DFT-r2SCAN gives Sc$_{3}$Al (space group Immm) an unscreened Drude ħω_p of 3.21 eV, a lowest principal unscreened plasma frequency of 3.01 eV, an energy of the lowest-lying plasmon of 13.54 eV, a total solar absorptance of an opaque surface of 45 %, a luminous transmittance T$_{lum}$ for a 10 nm thin film of 23 % and a bandwidth of hyperbolic dispersion of 0.00 eV.
DFT-r2SCAN predicts that Y$_{2}$CuGa$_{2}$ (space group P4/mbm) has an unscreened Drude ħω_p of 3.32 eV, a lowest principal unscreened plasma frequency of 3.03 eV, an energy of the lowest-lying plasmon of 13.62 eV, a localised surface plasmon Q factor (−ε$_{1}$/ε$_{2}$) for 633 nm light of 0.31, a total solar absorptance of an opaque surface of 43 % and a luminous transmittance T$_{lum}$ for a 10 nm thin film of 33 %.
DFT-r2SCAN gives LuIn$_{2}$Sn (space group P4/mmm) an unscreened Drude ħω_p of 7.07 eV, a lowest principal unscreened plasma frequency of 6.94 eV, an energy of the lowest-lying plasmon of 12.77 eV, a localised surface plasmon Q factor (−ε$_{1}$/ε$_{2}$) for 633 nm light of 0.56, a total solar absorptance of an opaque surface of 25 % and a luminous transmittance T$_{lum}$ for a 10 nm thin film of 16 %.
DFT-r2SCAN gives ScNi6Si4 (space group P-6m2) an unscreened Drude ħω_p of 3.15 eV, a lowest principal unscreened plasma frequency of 2.91 eV, an energy of the lowest-lying plasmon of 19.10 eV, a total solar absorptance of an opaque surface of 47 %, a luminous transmittance T$_{lum}$ for a 10 nm thin film of 27 % and a bandwidth of hyperbolic dispersion of 0.00 eV.
DFT-r2SCAN predicts that LaGa3Ge (space group Cmcm) has an unscreened Drude ħω_p of 5.61 eV, a lowest principal unscreened plasma frequency of 3.36 eV, an energy of the lowest-lying plasmon of 13.53 eV, a localised surface plasmon Q factor (−ε$_{1}$/ε$_{2}$) for 633 nm light of 0.08, a total solar absorptance of an opaque surface of 33 % and a luminous transmittance T$_{lum}$ for a 10 nm thin film of 14 %.
r²SCAN+U+rVV10 gives CuRuO$_{4}$ (space group I4$_{1}$/a) an unscreened Drude ħω_p of 2.56 eV, a lowest principal unscreened plasma frequency of 1.77 eV, an energy of the lowest-lying plasmon of 8.73 eV, a total solar absorptance of an opaque surface of 65 %, a luminous transmittance T$_{lum}$ for a 10 nm thin film of 38 % and a bandwidth of hyperbolic dispersion of 0.00 eV.
DFT-r2SCAN gives Ni$_{2}$FeAl (space group I4/mmm) an unscreened Drude ħω_p of 6.46 eV, a lowest principal unscreened plasma frequency of 6.38 eV, an energy of the lowest-lying plasmon of 16.91 eV, a total solar absorptance of an opaque surface of 38 %, a luminous transmittance T$_{lum}$ for a 10 nm thin film of 21 % and a bandwidth of hyperbolic dispersion of 0.00 eV.
DFT-r2SCAN predicts that Y$_{6}$RhPt$_{5}$ (space group Immm) has an unscreened Drude ħω_p of 5.91 eV, a lowest principal unscreened plasma frequency of 5.59 eV, an energy of the lowest-lying plasmon of 10.93 eV, a localised surface plasmon Q factor (−ε$_{1}$/ε$_{2}$) for 633 nm light of 0.61, a total solar absorptance of an opaque surface of 38 % and a luminous transmittance T$_{lum}$ for a 10 nm thin film of 45 %.
DFT-r2SCAN predicts that CaNi$_{4}$GeP$_{2}$ (space group P4/mmm) has an unscreened Drude ħω_p of 4.36 eV, a lowest principal unscreened plasma frequency of 3.38 eV, an energy of the lowest-lying plasmon of 18.18 eV, a localised surface plasmon Q factor (−ε$_{1}$/ε$_{2}$) for 633 nm light of 0.13, a total solar absorptance of an opaque surface of 44 % and a luminous transmittance T$_{lum}$ for a 10 nm thin film of 36 %.
DFT-r2SCAN predicts that Mg$_{2}$Zn$_{5}$ (space group Ibam) has an unscreened Drude ħω_p of 6.67 eV, a lowest principal unscreened plasma frequency of 6.47 eV, an energy of the lowest-lying plasmon of 11.85 eV, a localised surface plasmon Q factor (−ε$_{1}$/ε$_{2}$) for 633 nm light of 0.80, a total solar absorptance of an opaque surface of 20 % and a luminous transmittance T$_{lum}$ for a 10 nm thin film of 11 %.
r²SCAN+rVV10 predicts that NaTeI$_{4}$ (space group I$\bar{4}$m2) has an unscreened Drude ħω_p of 3.98 eV, a lowest principal unscreened plasma frequency of 0.24 eV, an energy of the lowest-lying plasmon of 3.34 eV, a width of the transparent region above the plasmon frequency of 0.00 eV and a total solar absorptance of an opaque surface of 47 %.
DFT-r2SCAN predicts that Sr$_{3}$Rh$_{2}$Zn$_{9}$ (space group Immm) has an unscreened Drude ħω_p of 3.70 eV, a lowest principal unscreened plasma frequency of 2.88 eV, an energy of the lowest-lying plasmon of 11.80 eV, a localised surface plasmon Q factor (−ε$_{1}$/ε$_{2}$) for 633 nm light of 0.64, a total solar absorptance of an opaque surface of 34 % and a luminous transmittance T$_{lum}$ for a 10 nm thin film of 33 %.